When Cu at the Al position in ordered Sc₀.₂₅Al₀.₇₅N (No. 8) is calculated with the study of a defect (r²SCAN, along one configuration coordinate), the full width at half maximum of the defect emission at 300 K is 0.46 eV and the HR factor of the defect is 5.6.
We ran the study of a defect (r²SCAN+rVV10, along one configuration coordinate) on Co at the Si position in Ag2 Cd1 S1 Se3 Si1 (No. 8) and found that its full width at half maximum of the defect emission at 300 K is 0.17 eV.
We ran the study of a defect (r²SCAN, along one configuration coordinate) on Cu on Be's site in MgBeSn2P4 (I-4) and found that its full width at half maximum of the defect emission at 300 K is 0.18 eV.
When In on Zn's site in Zn5Te4Se (P3m1) is calculated with the study of a defect (r²SCAN+rVV10, along one configuration coordinate), the full width at half maximum of the defect emission at 300 K is 0.32 eV and the HR factor of the defect is 16.2.